DFT results

formula, symmetry, functional, remark, result
NaCs2SbF6, R-3m, DFT-r2SCAN, -, occupation n_5p per Cs atom 5.9; centre of gravity of the occupied Cs 5p states with respect to the top of the valence band -7.23 eV; occupation n_5s per Sb atom 1.8; centre of gravity of the occupied Sb 5s states with respect to the top of the valence band -5.63 eV; occupation n_5p per Sb atom 1.1; centre of gravity of the occupied Sb 5p states with respect to the top of the valence band -5.17 eV
Co-Fe-Pt compound CoFe8Pt3, P2/m, DFT-PBEsol, without LO-TO splitting, maximum zone-center phonon frequency (no LO-TO splitting) 287 1/cm